With r2SCAN with HSE06 band edges, we obtain for the H_i defect in Nd10S19 (#86) (growth conditions most conducive to defect formation) (remark: further charges may be stable) a defect formation energy at the valence band maximum (q = +1) of 0.53 eV and a defect formation energy at the valence band maximum (q = -1) of 2.79 eV.

Calculations on BiGaNi2Ti2 (#122) with DFT (r2SCAN) yield a r2SCAN-calculated gap in the absence of spin-orbit effects of 0.54 eV.